compound & symmetry & case & theory & remark & result \\
\hline
Mg$_2$SeBr$_2$ & R-3m, rhombohedral & - & r2SCAN+rVV10 & - & density of states effective mass for electrons 1.2 m_e; conduction band effective density of states N$_c$ at 300 K 3.4e+19 per cm³; energy distance from the lowest conduction band to the next 1.58 eV; hole effective mass 1.2 m_e; m*$_{DOS}$,h 3.7 m_e; effective density of states at the valence band edge at 300 K 1.8e+20 per cm³ \\
RhVOF$_4$ & Cc, monoclinic & - & r2SCAN+U & the magnetic order is undecided & net spin moment 0.29 μB/atom \\
WMoSSe3 & Pmc21 & sheet, 3 layers & MACE-MPA-0+D3(BJ) (machine-learned potential) & - & cleaving energy 0.52 J m-2 \\
Mg$_8$Pt$_2$Ga & C2/m, monoclinic & - & r2SCAN & - & lightness in the CIE L*a*b* color space 89; redness (a*) -1; yellowness (b*) 5; chroma (C*$_{ab}$) 5 \\
Cs$_2$Rb$_3$AtO$_6$ & C2/m, monoclinic & - & r2SCAN & - & energy spacing of the two uppermost valence bands 0.00 eV \\
HfZrTiPd$_4$As$_4$ & Pm, monoclinic & - & r2SCAN & - & number of electrons in occupied 4d states per Pd atom 9.2; palladium 4d band centre (filled states only, Fermi level at zero) -3.75 eV; number of electrons in occupied 4s states per As atom 1.6; arsenic 4s band centre (filled states only, Fermi level at zero) -12.05 eV; number of electrons in occupied 4p states per As atom 3.7; arsenic 4p band centre (filled states only, Fermi level at zero) -4.14 eV \\
NdTe$_3$ & Cmcm, orthorhombic & - & r2SCAN+rVV10 & - & interband imaginary permittivity ε″ at 0.5 eV 32; interband imaginary permittivity ε″ at 0.75 eV 30; interband imaginary permittivity ε″ at 1 eV 11; interband imaginary permittivity ε″ at 1.25 eV 5.7; interband imaginary permittivity ε″ at 1.5 eV 3.6; interband imaginary permittivity ε″ at 2 eV 2.3 \\
Cd$_3$ZnS$_4$ & P-43m, cubic & - & PBEsol & without LO-TO splitting & highest phonon wavenumber at q = 0 (without LO–TO splitting) 298 1/cm \\
CuTe2 & Pa-3 & - & r2SCAN & - & mean on-site interatomic force constant (IFC) for Cu 38 N/m; mean on-site interatomic force constant (IFC) for Te 78 N/m \\
CaLa$_3$Ti$_4$O$_{12}$ & Pm, monoclinic & - & r2SCAN+U & - & energy above hull (E$_{hull}$) 4 meV/atom; mass density 5.70 g/cm³ \\
rutile SnO$_2$ & - & $\mathrm{Ga_{Sn}}$ & HSE06 & - & net spin magnetic moment m$_s$ at defect charge +1 2 μ_B; net spin magnetic moment m$_s$ at defect charge 0 1 μ_B; net spin magnetic moment m$_s$ at defect charge -1 0 μ_B \\
Ca$_2$MgIr$_3$Ge$_4$ & P-4m2, tetragonal & - & r2SCAN & - & electric field gradient V$_{zz}$ at Ca 1.49 ×10²¹ V/m²; (V$_{xx}$ − V$_{yy}$)/V$_{zz}$ at the Ca site 0.27; absolute value of eQV_zz/h at the calcium nucleus 1.47 MHz; highest-frequency Ca NQR line 0.313 MHz; electric field gradient V$_{zz}$ at Mg 1.03 ×10²¹ V/m²; (V$_{xx}$ − V$_{yy}$)/V$_{zz}$ at the Mg site 0.00 \\
KCuAu$_4$(2 2 1) & Cmmm, orthorhombic & - & r2SCAN & - & surface energy 0.80 J m-2 \\
Co(SO$_4$)$_2$ & P1, triclinic & - & r2SCAN+U & - & energy above hull (E$_{hull}$) 139 meV/atom; mass density 2.81 g/cm³ \\
Ba$_2$MgZrS$_5$ & Cmc2$_1$, orthorhombic & at 300 K & r2SCAN+rVV10 & - & a-axis κ$_{ph}$ within one 100 nm crystallite 2.1 W/(m·K); phonon thermal conductivity in the b direction inside one 100 nm grain 0.71 W/(m·K); lattice contribution to the thermal conductivity along c within one grain of size 100 nm 0.75 W/(m·K) \\
Y$_2$CoIr$_3$ & R-3m, rhombohedral & - & r2SCAN & - & number of electrons in occupied 4d states per Y atom 2.2; yttrium 4d band centre (filled states only, Fermi level at zero) -2.90 eV; number of electrons in occupied 3d states per Co atom 7.6; cobalt 3d band centre (filled states only, Fermi level at zero) -2.63 eV; number of electrons in occupied 5d states per Ir atom 8.0; iridium 5d band centre (filled states only, Fermi level at zero) -3.01 eV \\
Ag$_2$PtBr$_6$ & R-3, rhombohedral & - & r2SCAN+rVV10 shifted to the HSE06 gap & - & calculated absorption threshold measured from the band-gap energy 0.11 eV; lowest photon energy with direct absorption coefficient α$_{dir}$ ≥ 10 μm⁻¹ 2.27 eV; optical absorption coefficient for vertical transitions at a wavelength of 589 nm 0.00 per μm; theoretical maximum power conversion efficiency of a 0.5 μm thick solar cell from direct absorption 18.0 % \\
PtCuAu$_2$ & R3m, rhombohedral & - & r2SCAN & - & number of electrons in occupied 5d states per Pt atom 9.1; platinum 5d band centre (filled states only, Fermi level at zero) -3.06 eV; number of electrons in occupied 3d states per Cu atom 9.8; copper 3d band centre (filled states only, Fermi level at zero) -2.40 eV; number of electrons in occupied 5d states per Au atom 9.7; gold 5d band centre (filled states only, Fermi level at zero) -4.48 eV \\
GdLuO$_3$(1 0 0) & Pnma, orthorhombic & 2 O termination above GdO & r2SCAN & - & energy of occupied surface states above the valence band maximum 0.12 eV; offset of the empty surface band minimum below the bulk CBM 0.99 eV; mean in-plane tensile surface stress 0.8 N/m \\
Ti$_3$GaC$_2$ & P6$_3$/mmc, hexagonal & - & r2SCAN & - & root-mean-square displacement of Ti along one axis at 298 K 0.053 Å; root-mean-square displacement of Ga along one axis at 298 K 0.095 Å; root-mean-square displacement of C along one axis at 298 K 0.060 Å \\
chalcopyrite MgSnAs2 & I-42d & As vacancy & r2SCAN+rVV10 with HSE06 band edges & - & ZPL position for hole capture by a center of charge -1 0.77 eV; reorganization energy for hole capture by the q = -1 defect 0.22 eV; mean phonon energy of the q → q + 1 hole-capture transition with q = -1 14 meV; lower-bound Huang-Rhys factor for capture of a hole by the defect with charge -1 15.9; classical barrier ΔE$_b$ for non-radiative hole capture in the -1 charge state 0.34 eV; peak photon energy emitted if hole capture by the -1 charge state is radiative 0.55 eV \\
MnAuZn$_3$ & Cmcm, orthorhombic & - & r2SCAN & - & Zn–Zn nearest-neighbor distance 2.64 Å; d$_{NN}$(Au–Zn) 2.72 Å; d$_{NN}$(Mn–Zn) 2.72 Å \\
Nb3Mn2Co7 & R-3m & - & r2SCAN & metallic, and in good metals electrons carry most of the heat & Pugh's ductility index (B/G) 2.09; longitudinal wave velocity 5.50 km/s; transverse speed of sound 2.97 km/s; average speed of sound 3.32 km/s; characteristic Debye temperature Θ 420 K; κ$_L$,min 1.2 W/(m·K) \\
La$_2$ZrRh$_4$As$_3$ & P-4m2, tetragonal & - & r2SCAN & - & optical absorption per unit volume of a small spherical particle in water between 400 and 700 nm 11 μm²/μm³; optical absorption per unit volume of a small spherical particle in water between 700 and 1350 nm 4.7 μm²/μm³ \\
FePdS & P2$_1$/m, monoclinic & gap: HSE06, wavelength: 193, period: 100, width: 30, height: 150 & Meep, on r2SCAN & - & wire-grid polarizer extinction ratio at 193 nm 29.1 dB; transmission of the wire grid at 193 nm 28 % \\
YPt$_2$Zn$_9$ & I4$_1$/amd, tetragonal & - & r2SCAN & - & spectral reflectance R(λ) at 450 nm 57 %; spectral reflectance R(λ) at 550 nm 60 %; spectral reflectance R(λ) at 633 nm 64 %; spectral reflectance R(λ) at 650 nm 64 % \\
Te$_3$Se$_5$O$_{18}$ & R3, rhombohedral & - & LDA & - & effective mass of electrons 3.78 m_e \\
C$_{11}$H$_{10}$Cu$_2$I$_2$N$_2$S & P-1, triclinic & $\mathrm{V_{I}}$, site 2i at 0.4 0.23 0.56, in equilibrium with the phases into which the crystal would decompose & r2SCAN+rVV10 with HSE06 band edges & further charges may be stable & defect formation energy E^f for a mid-gap Fermi level 1.54 eV \\
KLi3Ni4F12 & Im-3 & - & r2SCAN+U shifted to the HSE06 gap & - & n(0) 1.51; high-frequency relative permittivity 2.28; refractive index n (λ = 589 nm) 1.52; Abbe's number 71; lowest photon energy with direct absorption coefficient α$_{dir}$ ≥ 1 μm⁻¹ 6.53 eV; calculated absorption threshold measured from the band-gap energy 0.19 eV \\
CsTl2SbCl6 & R3 & - & r2SCAN with spin–orbit coupling & - & hole-band spin splitting 0.00 meV; spin splitting of the conduction band 6 meV; SOC-induced spin-splitting parameter α (conduction band) 0.09 eV Å \\
Rb$_2$CuCl$_3$F & Amm2, orthorhombic & - & r2SCAN+rVV10 & - & effective mass of holes in the b direction 2.2 m_e; c-axis hole effective mass 11 m_e \\
La3BeAlS7 & P63 & Zr on La's site & HSE06 & - & donor level (+/0) above E$_v$ 2.11 eV; donor level (+/0) below E$_c$ 0.90 eV; acceptor level (0/-) above E$_v$ 2.88 eV; acceptor level (0/-) below E$_c$ 0.13 eV \\